DFT results

PBEsol+DMFT at 600 K, paramagnetic gives MnCrTa2N2 [P4mm] (double counting: following, bands: pbesol, kelvin: 600) a paramagnet's gap by DMFT of 0.0 eV, a mass enhancement by DMFT of 2.48, an electronic heat capacity coefficient γ by DMFT, per formula unit of 42.0 mJ/(mol K²), a lasting local moment by DMFT of 1.60 μB and an instantaneous local moment by DMFT of 2.41 μB.
r2SCAN+DMFT at 600 K with a fixed double counting, paramagnetic gives monoclinic Nb₅Mn₄Pd [C2/m] (double counting: fixed, bands: r2scan, kelvin: 600) a paramagnet's gap by DMFT of 0.0 eV, a mass enhancement by DMFT of 1.50, an electronic heat capacity coefficient γ by DMFT, per formula unit of 45.6 mJ/(mol K²), a paramagnet's largest lasting local moment along one axis by DMFT of 1.00 μB and a largest instantaneous local moment along one axis by DMFT of 2.24 μB.
PBEsol+DMFT at 600 K with a fixed double counting, paramagnetic predicts that rhombohedral FeRh₃Bi₁₂ [R3̄] (double counting: fixed, kelvin: 600) has a paramagnet's gap by DMFT of 0.0 eV, a mass enhancement by DMFT of 1.60, an electronic heat capacity coefficient γ by DMFT, per formula unit of 40.9 mJ/(mol K²), a paramagnet's largest lasting local moment along one axis by DMFT of 1.20 μB and a largest instantaneous local moment along one axis by DMFT of 1.98 μB.
r2SCAN+DMFT at 600 K with a fixed double counting, paramagnetic gives orthorhombic MoFeSi [Pnma] (double counting: fixed, bands: r2scan, kelvin: 600) a paramagnet's gap by DMFT of 0.0 eV and a paramagnet's largest lasting local moment along one axis by DMFT of 0.79 μB.
r2SCAN+DMFT at 600 K, paramagnetic predicts that rhombohedral MnFe₄N₅ [R3m] has a paramagnet's gap by DMFT of 0.0 eV.
r2SCAN+DMFT at 600 K with a fixed double counting, paramagnetic gives tetragonal Ir₃Si [I4/mcm] a paramagnet's gap by DMFT of 0.0 eV, a mass enhancement by DMFT of 1.11, an instantaneous local moment by DMFT of 1.31 μB and a lasting local moment by DMFT of 0.06 μB.
r2SCAN+DMFT at 600 K with a fixed double counting, paramagnetic gives tetragonal V₄MnFe₃ [P4̄m2] a paramagnet's gap by DMFT of 0.0 eV, a largest instantaneous local moment along one axis by DMFT of 2.36 μB and a paramagnet's largest lasting local moment along one axis by DMFT of 1.23 μB.
r2SCAN+DMFT at 600 K with a fixed double counting, paramagnetic predicts that tetragonal LaMg₄Ni₂ [I4/mmm] (double counting: fixed, bands: r2scan, kelvin: 600) has a paramagnet's gap by DMFT of 0.0 eV, a mass enhancement by DMFT of 1.21, an electronic heat capacity coefficient γ by DMFT, per formula unit of 15.8 mJ/(mol K²), a paramagnet's largest lasting local moment along one axis by DMFT of 0.10 μB and a largest instantaneous local moment along one axis by DMFT of 0.94 μB.
PBEsol+DMFT at 600 K with a fixed double counting, paramagnetic gives cubic Co₃Rh₈Ga₅ [Pm3̄m] (double counting: fixed, kelvin: 600) a paramagnet's gap by DMFT of 0.0 eV, a paramagnet's largest lasting local moment along one axis by DMFT of 2.00 μB and a largest instantaneous local moment along one axis by DMFT of 2.07 μB.
r2SCAN+DMFT at 600 K with a fixed double counting, paramagnetic gives Mn2TiSi [Fm-3m] (double counting: fixed, bands: r2scan, kelvin: 600) a paramagnet's gap by DMFT of 0.0 eV, a paramagnet's largest lasting local moment along one axis by DMFT of 0.66 μB and a largest instantaneous local moment along one axis by DMFT of 1.96 μB.
r2SCAN+DMFT at 600 K with a fixed double counting, paramagnetic predicts that tetragonal PdTl₂ [I4/mcm] has a paramagnet's gap by DMFT of 0.0 eV, a mass enhancement by DMFT of 1.00, an electronic heat capacity coefficient γ by DMFT, per formula unit of 2.9 mJ/(mol K²), a largest instantaneous local moment along one axis by DMFT of 0.67 μB and a paramagnet's largest lasting local moment along one axis by DMFT of 0.00 μB. Measurements on it find a band gap of 0 eV (C16, a metal, no gap).
PBEsol+DMFT at 600 K with a fixed double counting, paramagnetic gives Ti3Cr2Ga3O [P63/mcm] (double counting: fixed, bands: pbesol, kelvin: 600) a paramagnet's gap by DMFT of 0.0 eV, a mass enhancement by DMFT of 1.58, an electronic heat capacity coefficient γ by DMFT, per formula unit of 31.8 mJ/(mol K²), a lasting local moment by DMFT of 0.79 μB and an instantaneous local moment by DMFT of 2.28 μB.
r2SCAN+DMFT at 600 K with a fixed double counting, paramagnetic gives orthorhombic Co₄Rh₅Pt [Amm2] a paramagnet's gap by DMFT of 0.0 eV, a largest instantaneous local moment along one axis by DMFT of 1.67 μB and a paramagnet's largest lasting local moment along one axis by DMFT of 0.90 μB.
r2SCAN+DMFT at 600 K with a fixed double counting, paramagnetic gives tetragonal CaNiN [P4₂/mmc] (double counting: fixed, bands: r2scan, kelvin: 600) a paramagnet's gap by DMFT of 0.0 eV, a paramagnet's largest lasting local moment along one axis by DMFT of 0.21 μB and a largest instantaneous local moment along one axis by DMFT of 1.06 μB.
r2SCAN+DMFT at 600 K with a fixed double counting, paramagnetic gives monoclinic TiTl₂ [C2/m] (double counting: fixed, bands: r2scan, kelvin: 600) a paramagnet's gap by DMFT of 0.0 eV, a mass enhancement by DMFT of 1.37, a paramagnet's largest lasting local moment along one axis by DMFT of 0.35 μB and a largest instantaneous local moment along one axis by DMFT of 1.67 μB.
PBEsol+DMFT at 600 K with no U on the anions, paramagnetic predicts that orthorhombic BaFeF₄ [Cmc2₁] (double counting: following, bands: pbesol, kelvin: 600) has a paramagnet's gap by DMFT of 2.8 eV, a paramagnet's largest lasting local moment along one axis by DMFT of 3.85 μB and a largest instantaneous local moment along one axis by DMFT of 3.87 μB.
r2SCAN+DMFT at 600 K with U = 6.6 eV and a fixed double counting, paramagnetic gives tetragonal V₂FeB₂ [P4/mbm] (u: 6.6, double counting: fixed, bands: r2scan, kelvin: 600) a paramagnet's gap by DMFT of 0.0 eV, a paramagnet's largest lasting local moment along one axis by DMFT of 1.01 μB and a largest instantaneous local moment along one axis by DMFT of 1.90 μB.
PBEsol+DMFT at 600 K with a fixed double counting, paramagnetic predicts that tetragonal Sc₂V₂SnGe [I4mm] (double counting: fixed, bands: pbesol, kelvin: 600) has a paramagnet's gap by DMFT of 0.0 eV, a mass enhancement by DMFT of 1.22, an electronic heat capacity coefficient γ by DMFT, per formula unit of 23.5 mJ/(mol K²), a paramagnet's largest lasting local moment along one axis by DMFT of 0.46 μB and a largest instantaneous local moment along one axis by DMFT of 1.97 μB.
PBEsol+DMFT at 600 K with a fixed double counting, paramagnetic predicts that hexagonal CaLaNi₁₀ [P6/mmm] (double counting: fixed, kelvin: 600) has a paramagnet's gap by DMFT of 0.0 eV, a mass enhancement by DMFT of 1.80, an electronic heat capacity coefficient γ by DMFT, per formula unit of 80.4 mJ/(mol K²), a paramagnet's largest lasting local moment along one axis by DMFT of 0.30 μB and a largest instantaneous local moment along one axis by DMFT of 1.02 μB.
PBEsol+DMFT at 600 K with a fixed double counting, paramagnetic gives orthorhombic Fe₂B₇ [Pbam] a paramagnet's gap by DMFT of 0.0 eV, a mass enhancement by DMFT of 1.51, an electronic heat capacity coefficient γ by DMFT, per formula unit of 18.6 mJ/(mol K²), a largest instantaneous local moment along one axis by DMFT of 1.74 μB and a paramagnet's largest lasting local moment along one axis by DMFT of 0.41 μB.
r2SCAN+DMFT at 600 K with J = 1.05 eV, paramagnetic predicts that Ruddlesden-Popper Sr₂CoO₄ (j: 1.05, double counting: following, bands: r2scan, kelvin: 600) has a paramagnet's gap by DMFT of 0.0 eV and a largest instantaneous local moment along one axis by DMFT of 1.565 μB.
r2SCAN+DMFT at 600 K, paramagnetic gives monoclinic Rh₃V₂O₁₀ [P2₁/c] (double counting: following, bands: r2scan, kelvin: 600) a paramagnet's gap by DMFT of 0.0 eV and an electronic heat capacity coefficient γ by DMFT, per formula unit of 14.6 mJ/(mol K²).
r2SCAN+DMFT at 600 K with a fixed double counting, paramagnetic predicts that trigonal FePd₂Al₃ [P3̄m1] (double counting: fixed, bands: r2scan, kelvin: 600) has a paramagnet's gap by DMFT of 0.0 eV, a paramagnet's largest lasting local moment along one axis by DMFT of 1.04 μB and a largest instantaneous local moment along one axis by DMFT of 1.81 μB.
r2SCAN+DMFT at 600 K with a fixed double counting, paramagnetic predicts that rhombohedral Ta₄Nb₂Mn₇ [R3̄m] (double counting: fixed, bands: r2scan, kelvin: 600) has a paramagnet's gap by DMFT of 0.0 eV and a paramagnet's largest lasting local moment along one axis by DMFT of 0.70 μB.